Simulation summary

Crystal  Case  Theory  Outward shift δz of outer Al atoms with respect to mid-slab [Å]  Outward shift δz of outer N atoms with respect to mid-slab [Å]
rock salt AlN  (210) face, AlN termination above AlN  r2SCAN  -0.08  0.04